{"compound": "Cu2HgGeS4", "space_group": "Pc", "method": "r²SCAN", "formation energy per atom [eV/atom]": -0.37}
{"compound": "lithium cobalt chromium oxide (Li2CoCrO4)", "space_group": "P3m1", "method": "r²SCAN+U", "maximum atomic magnetic moment μ_max [μ_B]": 2.38, "Js [T]": 0.00, "energy gain of the FM state over the most stable alternative spin configuration [meV per magnetic atom]": -93}
{"compound": "copper mercury oxide (CuHgO2)", "space_group": "P21/c", "method": "r²SCAN", "theoretical band gap Eg [eV]": 0.95}
{"compound": "lithium copper vanadium selenide (Li3Cu3V2Se8)", "space_group": "R3m", "method": "r²SCAN", "average electron effective mass [mₑ]": 3.45}
{"compound": "actinium titanium oxide (AcTiO3)", "space_group": "Pm-3m", "method": "r²SCAN", "formation energy per atom [eV/atom]": -3.50}
{"compound": "orthorhombic CaCl2", "space_group": "Pnnm", "measured": "static permittivity = 10.5 (deformed rutile)", "method": "r²SCAN+D4", "static dielectric constant κ": 6.5}
{"compound": "rock salt rubidium chloride", "system": "at p = 1 GPa", "measured": "RbCl (NaCl type, Fm-3m) at ambient pressure: linear thermal expansion coefficient = 36 10⁻⁶/K; RbCl (rock salt, Fm-3m) at ambient pressure: Grüneisen parameter = 1.609 (295 K)", "method": "PBE", "remark": "doubtful", "mean linear expansion coefficient α at 300 K [ppm/K]": 29.79, "Gruneisen gamma at 300 K": 1.491}
{"compound": "AcTe", "space_group": "Pm-3m", "method": "PBE", "density ρ [g/cm^3]": 8.73, "formation energy with respect to competing phases [meV/atom]": 99, "cohesive energy (E_coh) [eV/atom]": 4.44, "density of states at the Fermi energy [per eV per atom]": 0.81}
{"compound": "thulium iridium gallium boride (TmIr4Ga2B)", "space_group": "P2/m", "method": "r²SCAN", "density ρ [g/cm^3]": 15.97, "formation energy with respect to competing phases [meV/atom]": 104, "density of states at the Fermi energy [per eV per atom]": 0.17}
{"compound": "Sr2Cr3CoAs4", "space_group": "C2/m", "method": "r²SCAN", "density ρ [g/cm^3]": 5.13, "cohesive energy (E_coh) [eV/atom]": 3.66, "density of states at the Fermi energy [per eV per atom]": 0.32}
{"compound": "uranium iridium beryllium silicide (UIr2BeSi)", "space_group": "P4/nmm", "method": "r²SCAN", "formation energy per atom [eV/atom]": -0.77}
{"compound": "B2 VFe", "method": "r²SCAN", "density ρ [g/cm^3]": 7.01, "formation energy with respect to competing phases [meV/atom]": 55, "cohesive energy (E_coh) [eV/atom]": 4.72, "density of states at the Fermi energy [per eV per atom]": 0.82}
{"compound": "zinc indium gallium sulfide (ZnInGaS4)", "space_group": "P3m1", "method": "HSEsol", "atomic volume [Å³ per atom]": 21.0}
{"compound": "zinc blende boron phosphide", "space_group": "F-43m", "system": "at p = 8 GPa", "measured": "BP (zincblende, F-43m) at ambient pressure: electron mass = 0.67 m_e (300 K)", "method": "GFN1-xTB (tight binding)", "average electron effective mass [mₑ]": 0.51}
{"compound": "α-calcium fluoride", "system": "(111)-plane biaxial strain: -1%", "method": "PBEsol", "average electron effective mass [mₑ]": 0.55}
{"compound": "sodium calcium arsenide (NaCaAs)", "space_group": "Pnma", "method": "r²SCAN", "atomic volume [Å³ per atom]": 26.4}
{"compound": "Tl2ZrSnS4", "space_group": "C2/c", "method": "r²SCAN+rVV10", "first-stage gravimetric sulfur release capacity [%]": 4.3}
{"compound": "MgCN3H3", "space_group": "P63/m", "method": "r²SCAN", "atomic volume [Å³ per atom]": 7.9}
{"compound": "ordered MoAs0.5P0.5", "space_group": "P-6m2", "method": "PBEsol", "lowest zone-centre optic mode frequency (negative when imaginary) [cm-1]": 193.7, "basal-plane resistivity due to electron-phonon scattering at 300 K [μΩ·cm]": 14.55, "ρph(300 K) along c [μΩ·cm]": 9.682, "electron-phonon coupling constant λ": 0.274, "mean free path of electrons at 300 K [nm]": 9.244}
{"compound": "HgF2", "space_group": "Fm-3m", "method": "PBEsol", "remark": "doubtful", "static dielectric constant κ": 11.0}
{"compound": "B11 TiAg", "space_group": "P4/nmm", "method": "r²SCAN", "bulk resistivity × MFP, c direction [10⁻¹⁶ Ω m²]": 20.57}
{"compound": "lithium gadolinium telluride (LiGdTe2)", "space_group": "R-3m", "method": "r²SCAN", "bulk elastic modulus [GPa]": 33}
{"compound": "Ga2AlP3", "space_group": "Cmc21", "method": "the Wannier-Mott model (on r²SCAN's masses and permittivity)", "Wannier-Mott exciton radius [Å]": 34.8, "Wannier–Mott exciton Rydberg energy Ry* [eV]": 0.024}
{"compound": "CN|Si1Ge1Si1|F at −1.2% strain with 20×10¹² holes per cm²", "method": "r²SCAN", "Stark shift of Eg [meV]": -24, "gate voltage Vg [V]": -5.81, "gate-stack CET [nm]": 1.80}
{"compound": "O6 Si1 Ti2", "space_group": "C222", "method": "r²SCAN", "theoretical Eg (direct) [eV]": 4.126}
{"compound": "CaF2-type platinum dialuminide", "system": "+2.4% equibiaxial strain in (110), other strain components zero", "method": "PBEsol", "bulk resistivity at room temperature [μΩ·cm]": 7.4}
{"compound": "thorium nickel arsenide (Th3NiAs6)", "space_group": "P4/nmm", "method": "r²SCAN", "total magnetic moment per atom [μB per atom]": 0.00}
{"compound": "gadolinium hafnium hydride (GdHfH4)", "space_group": "P4/mmm", "method": "r²SCAN", "atomic volume [Å³ per atom]": 10.2}
{"compound": "lithium nickel iron oxide (Li2NiFeO4)", "space_group": "P2/m", "method": "HSE06", "theoretical band gap Eg [eV]": 1.58}
{"compound": "rock-salt LiCl", "space_group": "Fm-3m", "system": "-3% biaxial strain in the (110) plane", "measured": "unstrained LiCl (NaCl structure, Fm-3m): band gap = 9.5 eV (approximate value)", "method": "HSE06@PBE", "theoretical band gap Eg [eV]": 7.78}
{"compound": "Ta10Mo2Ni3", "space_group": "Cmmm", "method": "r²SCAN", "formation energy per atom [eV/atom]": -0.07}
{"compound": "Cu: the Cu(100) surface with 2 Cu and 1 Si added, structure 27e850", "method": "r²SCAN", "net change in energy since the start [eV]": -0.72}